DFT results

Task: estimate the r2SCAN+rVV10 result for Ag1 As4 Ge1 Sn2 (I-42m).
Answer: volume-normalised absorption cross-section of a small spherical particle in water over 400–700 nm 9.8 μm²/μm³ and volume-normalised absorption cross-section of a small spherical particle in water over 700–1350 nm 6.9 μm²/μm³

Q: What does r2SCAN meta-GGA give for YPd2Zn9 (I41/amd)?
A: The volume-normalised absorption cross-section of a small spherical particle in water over 400–700 nm is 16 μm²/μm³ and the volume-normalised absorption cross-section of a small spherical particle in water over 700–1350 nm is 4.1 μm²/μm³.

Q: What does r2SCAN meta-GGA give for Ge1 Pt2 (P4/nmm)?
A: The volume-normalised absorption cross-section of a small spherical particle in water over 400–700 nm is 15 μm²/μm³ and the volume-normalised absorption cross-section of a small spherical particle in water over 700–1350 nm is 3.7 μm²/μm³.

Q: What does r2SCAN meta-GGA give for Ge8 Pd1 Y4 (Pmm2)?
A: The volume-normalised absorption cross-section of a small spherical particle in water over 400–700 nm is 16 μm²/μm³ and the volume-normalised absorption cross-section of a small spherical particle in water over 700–1350 nm is 6.2 μm²/μm³.